DFT-HSE06 gives Cd3SSe2 (space group Immm) a calculated smallest direct gap of 0.447 eV.